Calculated properties

Compound	Space group	Case	Theory	Remark	Result
NbSn2PtSe8	P2/m	-	rVV10	without LO-TO splitting	maximum zone-center phonon frequency (no LO-TO splitting) 202 1/cm
Li2HgBr4	Aem2	-	DFT-LDA	doubtful: it includes the strain energy of another functional's geometry	formation energy per atom -1.3 eV atom⁻¹
Na2TaVSe4(11-20)	P-6m2	5.2 Å thick layer	vdW-DF	doubtful: it includes the strain energy of another functional's geometry	surface energy per unit area 0.5 J m-2
La6Al2GeS14	P3	-	HSE06 hybrid DFT	-	computed band gap 3.0 eV
bulk Janus 3R-molybdenum sulfide selenide	-	-	r2SCAN+rVV10 and r2SCAN	-	average energy of the polar longitudinal-optic modes 34 meV
Sr4Zn2GaSi5	P-6m2	-	r2SCAN meta-GGA	-	absorptive part of the interband relative permittivity at 0.5 eV 17; absorptive part of the interband relative permittivity at 0.75 eV 8.0; absorptive part of the interband relative permittivity at 1 eV 8.5; absorptive part of the interband relative permittivity at 1.25 eV 14; absorptive part of the interband relative permittivity at 1.5 eV 10; absorptive part of the interband relative permittivity at 2 eV 8.6
Ca2Ag4In5	Immm	-	r2SCAN meta-GGA	-	color coordinate L* 86; a* -1; colour coordinate b* 2; CIELAB chroma 2
P63/mmc Re(10-10) on P-1 Te3SeO8(001)	-	-	r2SCAN+rVV10	this method failed a lab check: work of separation	work of separation W_sep 2.69 J m-2